DFT results

Crystal; Space group; Functional; Spin polarization P of the electric current (P < 0 for minority spin) [%]; Lowest Drude plasma frequency in any crystal direction [eV]; Maximum plasma frequency over all directions [eV]; Bulk resistivity times mean free path, ρ0λ [10⁻¹⁶ Ω m²]; Best-axis resistivity scaling figure of merit ρ0 × λ [10⁻¹⁶ Ω m²]; ρλ along the worst axis [10⁻¹⁶ Ω m²]
Hf2Se3; Cc, No. 9; r²SCAN; 0.00; 1.16; 3.70; 23.8; 16.6; 131.5
β1-ZnNi; -; r²SCAN; 0.00; 5.52; 8.07; 9.8; 6.3; 13.6
Cr2MgB6; Immm, No. 71; r²SCAN; 0.00; 2.53; 3.40; 17.4; 14.1; 25.4
Ta4LaO12; Im-3m, No. 229; r²SCAN; -86; 0.54; 0.54; 182.5; 182.5; 182.5